DFT results

Q: What does r²SCAN give for SrY3V4O16 in P-4m2?
A: The electrons per atom (filled shells, Y 4d) is 1.1, the band centre from the Fermi level (filled shells, Y 4d) is -2.49 eV, the electrons per atom (filled shells, V 3d) is 2.9, the band centre from the Fermi level (filled shells, V 3d) is -2.93 eV, the electrons per atom (filled shells, O 2p) is 4.8 and the band centre from the Fermi level (filled shells, O 2p) is -1.87 eV.

Task: estimate the r²SCAN+rVV10 result for β-zirconium diiodide.
Answer: electrons per atom (filled shells, Zr 4d) 3.2, band centre from the valence band top (filled shells, Zr 4d) -2.24 eV, electrons per atom (filled shells, I 5p) 5.2 and band centre from the valence band top (filled shells, I 5p) -4.18 eV